Simulation summary

We ran PET-OMat-S (machine-learned potential) on MoZn₂ [No. 63] and found that its unit cell volume (12 atoms) is 179.6 Å³.
When S₆SeTeW₄ [No. 6] is calculated with rev-vdW-DF2, the unit cell volume is 231.2 Å³, the number of formula units Z is 1 and the volume per atom is 19.27 Å³.
When HfS₄Zr [No. 123] is calculated with SevenNet-0 (machine-learned potential), the unit cell volume is 121.9 Å³, the number of formula units Z is 1 and the volume per atom is 20.31 Å³.
We ran PET-MAD-S 1.6+D3(BJ) (machine-learned potential) on Hg₄Mg₃Se₂Te₅ [No. 160] and found that its unit cell volume (hexagonal axes) is 1354 Å³, its number of formula units Z is 3 and its volume per atom is 32.23 Å³.
When Na2WO4 [Fd-3m] is calculated with r²SCAN, the unit cell volume (Z = 8) is 751.0 Å³.
We ran PET-MAD-S 1.6 (machine-learned potential) on Al₄Ga₂N₃P₃ [No. 156] and found that its unit cell volume (Z = 1) is 179.8 Å³.
We ran PET-MAD-S 1.6 (machine-learned potential) on Si₅WZr₄ [No. 166] and found that its unit cell volume (hexagonal axes) is 556.9 Å³ and its number of formula units Z is 3.
When Ti2PbC [P63/mmc] is calculated with r²SCAN, the unit cell volume (8 atoms) is 124.6 Å³.
When Co₂Cr [No. 139] is calculated with MEAM (force field), the unit cell volume is 67.28 Å³ and the number of atoms in the cell is 6.
We ran MACE-MPA-0 (machine-learned potential) on Al₃Co₆Hf₂Mo [No. 123] (remark: doubtful: it relaxed to a cell whose proportions differ from the given one's by over 8%) and found that its unit cell volume is 159.2 Å³ and its number of atoms in the cell is 12.
We ran PET-MAD-S 1.6 (machine-learned potential) on La2PdCuSb4 [P-4m2] and found that its unit cell volume (Z = 1) is 202.4 Å³.
We ran r²SCAN on B₂₄Ba₄KNa₃Se₄ [No. 5] and found that its unit cell volume is 1075 Å³ and its number of formula units Z is 2.
We ran GGA-PBE on B₂IrNb₅ [No. 140] and found that its unit cell volume (32 atoms) is 471.7 Å³ and its volume per atom is 14.74 Å³.
When Ge₂Y [No. 141] is calculated with r²SCAN, the unit cell volume (Z = 4) is 259.6 Å³.
When Ba₆F₂₆Mg₇ [No. 71] is calculated with r²SCAN, the unit cell volume is 1065 Å³, the number of atoms in the cell is 78 and the volume per atom is 13.65 Å³.
When C25H32N2O7 [P1] is calculated with r²SCAN+rVV10, the unit cell volume (Z = 1) is 575.5 Å³ and the volume per atom is 8.720 Å³.
We ran r²SCAN+rVV10 on Cl₅CuRb₂ [No. 107] and found that its unit cell volume is 448.8 Å³ and its number of atoms in the cell is 16.
When CsBe2ScF8 [R-3] is calculated with r²SCAN, the unit cell volume (hexagonal axes, 36 atoms) is 557.3 Å³.
We ran r²SCAN on ScCoIn [Cmcm] and found that its unit cell volume is 215.3 Å³ and its number of atoms in the cell is 12.
We ran rev-vdW-DF2 on In₂PdZr [No. 123] and found that its unit cell volume is 79.47 Å³ and its number of atoms in the cell is 4.
When Al₄BeS₇ [No. 12] is calculated with r²SCAN, the unit cell volume (Z = 4) is 847.7 Å³.
We ran GGA-PBEsol on VCo3S4 [P-43m] and found that its unit cell volume is 128.5 Å³ and its number of atoms in the cell is 8.
We ran r²SCAN on O₃RuSr [No. 166] and found that its unit cell volume (hexagonal axes, 45 atoms) is 575.9 Å³ and its volume per atom is 12.80 Å³.
We ran SevenNet-0 (machine-learned potential) on O₄ScTa [No. 14] and found that its unit cell volume is 288.5 Å³ and its number of atoms in the cell is 24.